Calculated properties

r2SCAN predicts that Sr2AuAl6Si4 in R-3m, #166 has a CIELAB lightness L* of 72, a color coordinate a* of -1, a CIELAB b* (+ yellow, − blue) of -5 and a CIELAB chroma C* of 5.
r2SCAN predicts that Ba2Nb5O9 in P4/mmm, #123 has a CIELAB lightness L* of 64, a color coordinate a* of -1, a CIELAB b* (+ yellow, − blue) of 14 and a CIELAB chroma C* of 14.
r2SCAN gives LaBN in Cmcm, #63 a CIELAB lightness L* of 63, a color coordinate a* of 3, a CIELAB b* (+ yellow, − blue) of 8 and a CIELAB chroma C* of 9.
r2SCAN gives Sc4Au3Ge in R-3m a CIELAB lightness L* of 68, a color coordinate a* of 0.00, a CIELAB b* (+ yellow, − blue) of -5 and a CIELAB chroma C* of 5.
r2SCAN predicts that La3B4 in Immm, #71 has a CIELAB lightness L* of 74, a color coordinate a* of 5, a CIELAB b* (+ yellow, − blue) of 2 and a CIELAB chroma C* of 5.
r2SCAN gives Pt2NiAl in Cmmm, #65 a CIELAB lightness L* of 81, a color coordinate a* of -1, a CIELAB b* (+ yellow, − blue) of 4 and a CIELAB chroma C* of 4.
r2SCAN gives Mg2Cu3In in P6_3/mmc, #194 a CIELAB lightness L* of 88, a color coordinate a* of -3, a CIELAB b* (+ yellow, − blue) of 4 and a CIELAB chroma C* of 5.
r2SCAN gives CuMgZn2S4 in I-42m a CIELAB lightness L* of 39, a color coordinate a* of -2, a CIELAB b* (+ yellow, − blue) of -7 and a CIELAB chroma C* of 7.
r2SCAN gives La2Rh2Al in Cmce, #64 a CIELAB lightness L* of 76, a color coordinate a* of 2, a CIELAB b* (+ yellow, − blue) of -2 and a CIELAB chroma C* of 2.
r2SCAN gives BaIr2As2 in C2/c, #15 a CIELAB lightness L* of 71, a color coordinate a* of 2, a CIELAB b* (+ yellow, − blue) of 1 and a CIELAB chroma C* of 2.
r2SCAN gives ScTiRu2 in Fm-3m, #225 a CIELAB lightness L* of 78, a color coordinate a* of 2, a CIELAB b* (+ yellow, − blue) of 0.00 and a CIELAB chroma C* of 2.
r2SCAN predicts that YScCu10 in Pmmm, #47 has a CIELAB lightness L* of 81, a color coordinate a* of 2, a CIELAB b* (+ yellow, − blue) of 6 and a CIELAB chroma C* of 7.
r2SCAN gives Zr8C2O in C2/m, #12 a CIELAB lightness L* of 76, a color coordinate a* of -1, a CIELAB b* (+ yellow, − blue) of 2 and a CIELAB chroma C* of 2.
r2SCAN gives Pt2MnAl in P4/mmm a CIELAB lightness L* of 73, a color coordinate a* of 7, a CIELAB b* (+ yellow, − blue) of 2 and a CIELAB chroma C* of 7.
r2SCAN gives Zr3RuGa3Ge2 in P-62m, #189 a CIELAB lightness L* of 75, a color coordinate a* of 2, a CIELAB b* (+ yellow, − blue) of 1 and a CIELAB chroma C* of 2.
r2SCAN gives Mg2Si in P4/nmm, #129 a CIELAB lightness L* of 80, a color coordinate a* of -3, a CIELAB b* (+ yellow, − blue) of -2 and a CIELAB chroma C* of 4.
r2SCAN predicts that SrAl5 in P6/mmm, #191 has a CIELAB lightness L* of 87, a color coordinate a* of -1, a CIELAB b* (+ yellow, − blue) of -4 and a CIELAB chroma C* of 4.
r2SCAN predicts that YCo4Al in P-6m2 has a CIELAB lightness L* of 82, a color coordinate a* of -1, a CIELAB b* (+ yellow, − blue) of 3 and a CIELAB chroma C* of 3.
r2SCAN predicts that Sn in Fm-3m has a CIELAB lightness L* of 94, a color coordinate a* of -4, a CIELAB b* (+ yellow, − blue) of 1 and a CIELAB chroma C* of 4.
r2SCAN predicts that SrMg2Pt4Ge4 in I-42m, #121 has a CIELAB lightness L* of 75, a color coordinate a* of -1, a CIELAB b* (+ yellow, − blue) of 6 and a CIELAB chroma C* of 6.
r2SCAN predicts that Ti2NiCu in P4/mmm, #123 has a CIELAB lightness L* of 69, a color coordinate a* of 1, a CIELAB b* (+ yellow, − blue) of -6 and a CIELAB chroma C* of 6.
r2SCAN predicts that Hf3Pd5 in P4/mmm, #123 has a CIELAB lightness L* of 66, a color coordinate a* of 1, a CIELAB b* (+ yellow, − blue) of -1 and a CIELAB chroma C* of 1.
r2SCAN gives V3W3Al2 in R32, #155 a CIELAB lightness L* of 81, a color coordinate a* of 0.00, a CIELAB b* (+ yellow, − blue) of 1 and a CIELAB chroma C* of 1.
r2SCAN predicts that Sr2TiRuO6 in P4/mmm, #123 has a CIELAB lightness L* of 54, a color coordinate a* of 0.00, a CIELAB b* (+ yellow, − blue) of 0.00 and a CIELAB chroma C* of 0.00.